First-principles data

Ca3CuRhO6 (calcium copper rhodium oxide) [C2/c] (absolute temperature 300 K) was studied in DFT-r2SCAN, where its lattice thermal conductivity equals 3.8 W/(m K), its isotopically pure lattice thermal conductivity equals 3.8 W/(m K), its κ_L at 100 nm grain size equals 3.0 W/(m K), its lattice heat diffusivity equals 1.4 mm²/s, its C_V equals 2.78 MJ/(m³ K) and its heat-capacity-weighted anharmonic linewidth (% of frequency) equals 2.2.